At the DFT-r2SCAN level, Ni3AuIn2 in P6/mmm, #191 shows a unit-cell volume (6 atoms) of 99.90 Å³. At the r2SCAN+rVV10 level, Pb2CrO5 in C2/m shows a volume of the conventional unit cell of 503.0 Å³ and a number of formula units Z of 4. According to DFT-r2SCAN, MgSe2 in C2/m, #12 has a unit cell volume (6 atoms) of 148.9 Å³. At the SCAN level, Rb2PbPBr in Cmmm shows a cell volume (Z = 2) of 385.2 Å³ and a volume per atom of 38.52 Å³. According to DFT-PBEsol, TaMoSi in P-62m, #189 has a cell volume V (9 atoms) of 135.3 Å³ and a volume per atom of 15.04 Å³. At the PET-OMat-S (machine-learned potential) level, B1 silver(I) bromide shows a unit cell volume (8 atoms) of 199.1 Å³. According to r2SCAN-L, Ti5Nb4Ir in P4/mmm has a cell volume (Z = 1) of 169.1 Å³. According to r2SCAN+D4+SOC, InSb3SeTe5 in Pm, #6 has a cell volume V of 319.4 Å³ and a number of atoms in the cell of 10. According to DFT-PBEsol, Zn2SSe in Pmn2_1, #31 has a volume of the unit cell of 165.9 Å³, a number of atoms in the cell of 8 and a volume per atom of 20.73 Å³. According to DFT-r2SCAN, potassium hexafluoroniobate (KNbF6) in Fm-3m, #225 has a unit cell volume of 745.5 Å³ and a number of atoms in the cell of 32. At the PBEsol+D3(BJ) level, Sr2AgAuO4 in C2/m, #12 shows a cell volume V (Z = 2) of 238.3 Å³. According to DFT-PBE, HfWO5 in Pm, #6 has a unit cell volume (Z = 1) of 98.27 Å³. According to PET-MAD-S 1.6+D3(BJ) (machine-learned potential), AuCuGa2Te4 in I-42m, #121 has a unit cell volume (16 atoms) of 451.7 Å³. According to DFT-PBEsol, In4NP2As in Cm, #8 has a volume of the unit cell of 370.9 Å³, a number of atoms in the cell of 16 and a volume per atom of 23.18 Å³. According to DFT-r2SCAN, La4Se7S in P1, #1 has a unit cell volume of 310.7 Å³, a number of atoms in the cell of 12 and a volume per atom of 25.89 Å³. At the EAM (force field) level, Fe2Mo in P6_3/mmc, #194 shows a volume of the unit cell of 157.7 Å³ and a number of atoms in the cell of 12. According to MACE-MPA-0 (machine-learned potential), CuSbS in Pmn2_1, #31 has a cell volume V of 118.5 Å³ and a number of formula units Z of 2. According to r2SCAN+rVV10, HgZnAs4 in C2, #5 has a unit cell volume of 281.3 Å³ and a number of formula units Z of 2. At the r2SCAN+D3(BJ) level, SeO in Ama2 shows a cell volume (8 atoms) of 138.7 Å³ and a volume per atom of 17.33 Å³. According to DFT-r2SCAN, Ca2HfTaN4 in P2/m, #10 has a conventional cell volume of 99.63 Å³, a number of atoms in the cell of 8 and a volume per atom of 12.45 Å³. At the DFT-r2SCAN level, La3CuO5 in P2_1/m, #11 shows a unit-cell volume of 304.7 Å³ and a number of formula units Z of 2. At the DFT-r2SCAN level, HfGa2F8 in C2/m, #12 shows a volume of the unit cell of 304.8 Å³ and a number of formula units Z of 2. According to DFT-r2SCAN, YCo2Zn in Pmma, #51 has a volume of the conventional unit cell of 130.9 Å³ and a number of atoms in the cell of 8. According to DFT-HSE06, stannite Cu2ZnGeSe4 in I-42m has a cell volume (16 atoms) of 353.8 Å³ and a volume per atom of 22.11 Å³.